Calculated properties

When BaSn$_{2}$Te$_{4}$ (space group No. 97) is calculated with r2SCAN+rVV10, the wavelength of the reflectance dip is 410 nm and the reflectance at the local minimum of the reflection spectrum is 27 %.

When Ba$_{2}$Ag$_{2}$In (space group No. 127) is calculated with r2SCAN, the wavelength of the reflectance dip is 400 nm and the reflectance at the local minimum of the reflection spectrum is 43 %.

When FeB4 (space group Immm) is calculated with r2SCAN, the wavelength of the reflectance dip is 550 nm and the reflectance at the local minimum of the reflection spectrum is 34 %.

When MgAg$_{5}$Zn$_{4}$ (space group No. 123) is calculated with r2SCAN, the wavelength of the reflectance dip is 410 nm and the reflectance at the local minimum of the reflection spectrum is 58 %.